First-principles data

According to r²SCAN+rVV10, Mg4Se3S (No. 194) has a magnetic moment per formula unit of 0.00 μB.

At the r²SCAN+U level, KVF6 (No. 148) shows a net moment of 0.00 μB/formula unit.

At the DFT-LDA level, LiPrGe (P-62m) (remark: another spin order may be lower) shows a total magnetic moment of 2.00 μB/formula unit.

According to DFT (r2SCAN), Mo4TcP5 (No. 38) has a net magnetic moment of 0.00 μB per formula unit.

At the DFT (r2SCAN) level, KPdF4 (No. 14) shows a total spin moment of 0.00 μB/formula unit.

At the DFT (r2SCAN) level, CuMoO4 (No. 125) (remark: another spin order may be lower) shows a net moment of 1.00 μB/formula unit.

At the BLYP level, Nowotny chimney-ladder Mn15Si26 shows a magnetic moment of 0.76 μB/formula unit.

According to HSEsol, Rh2Si3Te3 (No. 148) has a total spin moment of 0.00 μB per formula unit.